## tetragonal Sc5Sb4Te (I4/m, #87), (1 0 0) facet, top layer ScSb, then ScSb and ScTe
r2SCAN+rVV10 results
mean tensile surface stress (τ_11 + τ_22)/2: 1.0 N/m

## monoclinic NiPtSi2 (P2_1/m, #11), (1 1 -1) facet, top layer Ni, then Si
r²SCAN results
mean tensile surface stress (τ_11 + τ_22)/2: 1.2 N/m

## orthorhombic Sc2InSe4 (Cmcm, #63), (1 0 0) facet, top layer Sc2InSe4, then Sc2InSe4
r²SCAN results
mean tensile surface stress (τ_11 + τ_22)/2: 1.1 N/m

## cubic ScPd2Pb (Fm-3m, #225), (1 1 1) facet, top layer a half-occupied layer of Pb, then Pd
r²SCAN results
mean tensile surface stress (τ_11 + τ_22)/2: 1.9 N/m

## ZrMo2 Laves phase, (1 0 0) facet, top layer a half-occupied layer of Mo, then Zr
r²SCAN results
mean tensile surface stress (τ_11 + τ_22)/2: 3.2 N/m

## CuCdGaS3 (Cm), (010) surface, ending in CuCdGaS3 over CuCdGaS3
r²SCAN results
mean tensile surface stress (τ_11 + τ_22)/2: 0.3 N/m

## tetragonal Ge3O4 (P4_2/mbc, #135), (1 0 0) facet, top layer Ge (out of GeO2), then 2 O (out of GeO2) and Ge
r²SCAN results
mean tensile surface stress (τ_11 + τ_22)/2: -0.2 N/m

## MgPd5Te (P4/mmm), (100) surface, ending in half a plane of MgPd2 over Pd3Te
r²SCAN results
mean tensile surface stress (τ_11 + τ_22)/2: 1.1 N/m

## monoclinic sodium disilicate (Na2Si2O5) (P2_1/c, #14), (0 0 1) facet, top layer Na, then NaO
r²SCAN results
mean tensile surface stress (τ_11 + τ_22)/2: 0.1 N/m

## orthorhombic Cs2Te2 (Pbam, #55), (0 1 0) facet, top layer Cs, then Te
r2SCAN+rVV10 results
mean tensile surface stress (τ_11 + τ_22)/2: 0.1 N/m

## Ba8PdO2 (C2/m), (110) surface, ending in Ba over Ba and O
r2SCAN+rVV10 results
mean tensile surface stress (τ_11 + τ_22)/2: -0.1 N/m

## tetragonal SrSbSe2F (P4/nmm, #129), (1 0 0) facet, top layer SrSbSe2F, then SrSbSe2F
r2SCAN+rVV10 results
mean tensile surface stress (τ_11 + τ_22)/2: 0.6 N/m

## cubic La6In2CO (Fm-3m, #225), (1 1 0) facet, top layer a half-occupied layer of La, then La2In2CO
r²SCAN results
mean tensile surface stress (τ_11 + τ_22)/2: 0.6 N/m

## FeNi3 (P63/mmc), (10-11) surface, ending in 2 Ni over FeNi
r²SCAN results
mean tensile surface stress (τ_11 + τ_22)/2: 2.1 N/m

## orthorhombic Li4Ce3Ge4 (Immm, #71), (1 0 0) facet, top layer Li4Ce3Ge4, then Li4Ce3Ge4
r²SCAN results
mean tensile surface stress (τ_11 + τ_22)/2: 0.4 N/m